Simulation summary

According to DFT (r2SCAN), Ca3RuIn3Sn2 (space group P-62m) has an energy above the hull (EAH) of 98 meV atom⁻¹, a cohesive energy (E_coh) of 3.39 eV atom⁻¹, a DOS(E_F) of 0.64 per eV per atom, a band value of the electronic specific heat coefficient of 13.59 mJ/(mol K²), a volumetric mass density of 5.88 g/cm³ and a DFT+SOC formation energy of -0.473 eV atom⁻¹.
At the DFT (r2SCAN) level, Sc2Ni5As3 (space group Cmc2_1) shows an energy above the hull (EAH) of 79 meV atom⁻¹, a cohesive energy (E_coh) of 4.67 eV atom⁻¹, a DOS(E_F) of 0.57 per eV per atom, a band value of the electronic specific heat coefficient of 13.5 mJ/(mol K²) and a volumetric mass density of 7.30 g/cm³.
According to DFT (r2SCAN), Ca2La2In2N (space group I41/amd) has an energy above the hull (EAH) of 46 meV atom⁻¹, a cohesive energy (E_coh) of 3.93 eV atom⁻¹, a DOS(E_F) of 0.42 per eV per atom, a band value of the electronic specific heat coefficient of 6.86 mJ/(mol K²) and a volumetric mass density of 5.43 g/cm³.
At the DFT (r2SCAN) level, Ni6Ga2N (space group P4/mmm) shows an energy above the hull (EAH) of 66 meV atom⁻¹, a cohesive energy (E_coh) of 4.47 eV atom⁻¹, a DOS(E_F) of 0.75 per eV per atom, a band value of the electronic specific heat coefficient of 15.93 mJ/(mol K²) and a volumetric mass density of 8.63 g/cm³.
At the DFT (r2SCAN) level, Zr3Co7Ni2 (space group R-3m) shows an energy above the hull (EAH) of 37 meV atom⁻¹, a cohesive energy (E_coh) of 5.18 eV atom⁻¹, a DOS(E_F) of 0.55 per eV per atom, a band value of the electronic specific heat coefficient of 15.5 mJ/(mol K²) and a volumetric mass density of 8.34 g/cm³.
At the r2SCAN+rVV10 level, Ba2CaRh (space group Immm) shows an energy above the hull (EAH) of 24 meV atom⁻¹, a cohesive energy (E_coh) of 3.33 eV atom⁻¹, a DOS(E_F) of 0.67 per eV per atom, a band value of the electronic specific heat coefficient of 6.28 mJ/(mol K²) and a volumetric mass density of 4.16 g/cm³.
According to DFT (r2SCAN), Ca3RhAg2 (space group Cmmm) has an energy above the hull (EAH) of 34 meV atom⁻¹, a cohesive energy (E_coh) of 3.21 eV atom⁻¹, a DOS(E_F) of 0.41 per eV per atom, a band value of the electronic specific heat coefficient of 5.82 mJ/(mol K²) and a volumetric mass density of 5.25 g/cm³.
According to DFT (r2SCAN), Hf2Zr4Sn3C3 (space group C2/c) has an energy above the hull (EAH) of 5 meV atom⁻¹, a cohesive energy (E_coh) of 6.54 eV atom⁻¹, a DOS(E_F) of 0.37 per eV per atom, a band value of the electronic specific heat coefficient of 10.4 mJ/(mol K²), a volumetric mass density of 8.65 g/cm³ and a DFT+SOC formation energy of -0.866 eV atom⁻¹.
At the DFT (r2SCAN) level, PdAg3Zn4 (space group Pmna) shows an energy above the hull (EAH) of 79 meV atom⁻¹, a cohesive energy (E_coh) of 2.45 eV atom⁻¹, a DOS(E_F) of 0.26 per eV per atom, a band value of the electronic specific heat coefficient of 4.88 mJ/(mol K²) and a volumetric mass density of 9.37 g/cm³.
At the DFT (r2SCAN) level, Zr3AuP (space group Cmcm) shows an energy above the hull (EAH) of 57 meV atom⁻¹, a cohesive energy (E_coh) of 5.67 eV atom⁻¹, a DOS(E_F) of 0.82 per eV per atom, a band value of the electronic specific heat coefficient of 9.65 mJ/(mol K²), a volumetric mass density of 8.08 g/cm³ and a DFT+SOC formation energy of -0.921 eV atom⁻¹.
According to DFT (r2SCAN), Sr3Ga2Sn3 (space group Cmcm) has an energy above the hull (EAH) of 83 meV atom⁻¹, a cohesive energy (E_coh) of 3.20 eV atom⁻¹, a DOS(E_F) of 0.27 per eV per atom, a band value of the electronic specific heat coefficient of 5.20 mJ/(mol K²), a volumetric mass density of 5.38 g/cm³ and a DFT+SOC formation energy of -0.594 eV atom⁻¹.
According to DFT (r2SCAN), Pd6AlSb2 (space group P-62m) has an energy above the hull (EAH) of 0.0 meV atom⁻¹, a cohesive energy (E_coh) of 4.29 eV atom⁻¹, a DOS(E_F) of 0.18 per eV per atom, a band value of the electronic specific heat coefficient of 3.78 mJ/(mol K²), a volumetric mass density of 10.2 g/cm³ and a DFT+SOC formation energy of -0.583 eV atom⁻¹.
At the DFT (r2SCAN) level, Sr2Fe4GeP3 (space group Amm2) shows an energy above the hull (EAH) of 53 meV atom⁻¹, a cohesive energy (E_coh) of 4.26 eV atom⁻¹, a DOS(E_F) of 0.57 per eV per atom, a band value of the electronic specific heat coefficient of 13.3 mJ/(mol K²) and a volumetric mass density of 5.13 g/cm³.
According to DFT (r2SCAN), AgAu6Al2 (space group C2/m) has an energy above the hull (EAH) of 85 meV atom⁻¹, a cohesive energy (E_coh) of 3.55 eV atom⁻¹, a DOS(E_F) of 0.28 per eV per atom, a band value of the electronic specific heat coefficient of 6.03 mJ/(mol K²), a volumetric mass density of 13.11 g/cm³ and a DFT+SOC formation energy of -0.160 eV atom⁻¹.
According to r2SCAN+rVV10, Cs3Pu2Br5Cl2 (space group I4/mmm) has an energy above the hull (EAH) of 84 meV atom⁻¹, a cohesive energy (E_coh) of 3.65 eV atom⁻¹, a DOS(E_F) of 0.10 per eV per atom, a band value of the electronic specific heat coefficient of 2.6 mJ/(mol K²), a volumetric mass density of 4.64 g/cm³ and a DFT+SOC formation energy of -1.926 eV atom⁻¹.
According to DFT (r2SCAN), Sc3Ru2Rh (space group P4/mmm) has an energy above the hull (EAH) of 1 meV atom⁻¹, a cohesive energy (E_coh) of 5.78 eV atom⁻¹, a DOS(E_F) of 0.52 per eV per atom, a band value of the electronic specific heat coefficient of 7.38 mJ/(mol K²) and a volumetric mass density of 7.45 g/cm³.
At the DFT (r2SCAN) level, LuAlB4 (space group Pbam) shows an energy above the hull (EAH) of 0.0 meV atom⁻¹, a cohesive energy (E_coh) of 5.99 eV atom⁻¹, a DOS(E_F) of 0.12 per eV per atom, a band value of the electronic specific heat coefficient of 1.74 mJ/(mol K²) and a volumetric mass density of 6.95 g/cm³.
According to DFT (r2SCAN), SrIr2SiAs (space group I4mm) has an energy above the hull (EAH) of 53 meV atom⁻¹, a cohesive energy (E_coh) of 5.53 eV atom⁻¹, a DOS(E_F) of 0.28 per eV per atom, a band value of the electronic specific heat coefficient of 3.30 mJ/(mol K²), a volumetric mass density of 10.33 g/cm³ and a DFT+SOC formation energy of -0.793 eV atom⁻¹.
At the DFT (r2SCAN) level, TaRu2Rh (space group P4/mmm) shows an energy above the hull (EAH) of 40 meV atom⁻¹, a cohesive energy (E_coh) of 6.85 eV atom⁻¹, a DOS(E_F) of 0.93 per eV per atom, a band value of the electronic specific heat coefficient of 8.72 mJ/(mol K²), a volumetric mass density of 13.94 g/cm³ and a DFT+SOC formation energy of -0.357 eV atom⁻¹.
According to DFT (r2SCAN), Sr3Pt7Ag2 (space group R-3m) has an energy above the hull (EAH) of 13 meV atom⁻¹, a cohesive energy (E_coh) of 4.96 eV atom⁻¹, a DOS(E_F) of 0.50 per eV per atom, a band value of the electronic specific heat coefficient of 14.2 mJ/(mol K²), a volumetric mass density of 12.93 g/cm³ and a DFT+SOC formation energy of -0.692 eV atom⁻¹.
At the DFT (r2SCAN) level, Rh2PdSb (space group P4/mmm) shows an energy above the hull (EAH) of 81 meV atom⁻¹, a cohesive energy (E_coh) of 4.65 eV atom⁻¹, a DOS(E_F) of 0.81 per eV per atom, a band value of the electronic specific heat coefficient of 7.64 mJ/(mol K²), a volumetric mass density of 11.67 g/cm³ and a DFT+SOC formation energy of -0.259 eV atom⁻¹.
At the DFT (r2SCAN) level, CrNi15Al4 (space group P4/mmm) shows an energy above the hull (EAH) of 2 meV atom⁻¹, a cohesive energy (E_coh) of 4.72 eV atom⁻¹, a DOS(E_F) of 0.63 per eV per atom, a band value of the electronic specific heat coefficient of 29.4 mJ/(mol K²) and a volumetric mass density of 7.90 g/cm³.
According to DFT (r2SCAN), Ag4ZnGa7 (space group P-3m1) has an energy above the hull (EAH) of 65 meV atom⁻¹, a cohesive energy (E_coh) of 2.69 eV atom⁻¹, a DOS(E_F) of 0.29 per eV per atom, a band value of the electronic specific heat coefficient of 8.3 mJ/(mol K²) and a volumetric mass density of 8.04 g/cm³.
According to DFT (r2SCAN), PrNi2Sb2 (space group P4/nmm) (remark: 4f levels left out) has an energy above the hull (EAH) of 0.0 meV atom⁻¹, a DOS(E_F) of 0.41 per eV per atom, a band value of the electronic specific heat coefficient of 4.85 mJ/(mol K²), a volumetric mass density of 8.36 g/cm³ and a DFT+SOC formation energy of -0.683 eV atom⁻¹.
According to DFT (r2SCAN), Y2CoGa10 (space group I4/mmm) has an energy above the hull (EAH) of 32 meV atom⁻¹, a cohesive energy (E_coh) of 3.58 eV atom⁻¹, a DOS(E_F) of 0.21 per eV per atom, a band value of the electronic specific heat coefficient of 6.5 mJ/(mol K²) and a volumetric mass density of 6.57 g/cm³.
At the DFT (r2SCAN) level, Ti4BiN (space group Cmcm) shows an energy above the hull (EAH) of 96 meV atom⁻¹, a cohesive energy (E_coh) of 5.06 eV atom⁻¹, a DOS(E_F) of 0.38 per eV per atom, a band value of the electronic specific heat coefficient of 5.40 mJ/(mol K²), a volumetric mass density of 6.90 g/cm³ and a DFT+SOC formation energy of -0.742 eV atom⁻¹.
According to DFT (r2SCAN), Na3Mn3FeS8 (space group R-3m) has an energy above the hull (EAH) of 57 meV atom⁻¹, a cohesive energy (E_coh) of 3.71 eV atom⁻¹, a DOS(E_F) of 0.46 per eV per atom, a band value of the electronic specific heat coefficient of 16.4 mJ/(mol K²) and a volumetric mass density of 3.17 g/cm³.
At the DFT (r2SCAN) level, Sr3Pd2Au9 (space group Immm) shows an energy above the hull (EAH) of 32 meV atom⁻¹, a cohesive energy (E_coh) of 3.75 eV atom⁻¹, a DOS(E_F) of 0.32 per eV per atom, a band value of the electronic specific heat coefficient of 10.6 mJ/(mol K²), a volumetric mass density of 12.29 g/cm³ and a DFT+SOC formation energy of -0.573 eV atom⁻¹.
At the DFT (r2SCAN) level, ScZrMo4 (space group F-43m) shows an energy above the hull (EAH) of 4 meV atom⁻¹, a cohesive energy (E_coh) of 5.44 eV atom⁻¹, a DOS(E_F) of 0.73 per eV per atom, a band value of the electronic specific heat coefficient of 10.32 mJ/(mol K²) and a volumetric mass density of 7.93 g/cm³.
At the DFT (r2SCAN) level, ScZrFeRh (space group P4mm) shows an energy above the hull (EAH) of 120 meV atom⁻¹, a cohesive energy (E_coh) of 5.45 eV atom⁻¹, a DOS(E_F) of 0.30 per eV per atom, a band value of the electronic specific heat coefficient of 2.84 mJ/(mol K²) and a volumetric mass density of 7.45 g/cm³.
According to DFT (r2SCAN), Mg2AgAu4Al (space group R-3m) has an energy above the hull (EAH) of 1 meV atom⁻¹, a cohesive energy (E_coh) of 3.39 eV atom⁻¹, a DOS(E_F) of 0.25 per eV per atom, a band value of the electronic specific heat coefficient of 4.80 mJ/(mol K²), a volumetric mass density of 11.83 g/cm³ and a DFT+SOC formation energy of -0.453 eV atom⁻¹.
According to DFT (r2SCAN), SmCu2In (space group Fm-3m) has an energy above the hull (EAH) of 24 meV atom⁻¹, a DOS(E_F) of 0.32 per eV per atom, a band value of the electronic specific heat coefficient of 3.04 mJ/(mol K²) and a volumetric mass density of 8.78 g/cm³.